1. Ca3ZnCoO6 in R-3c, #167, double counting: following, kelvin: 600: PBEsol+DMFT at 600 K, paramagnetic paramagnetic bandgap E_g calculated with DMFT 0.6 eV, largest long-lived local moment along one axis in paramagnetic DMFT 1.00 μ_B, largest instantaneous local magnetic moment along one axis from DMFT 1.54 μ_B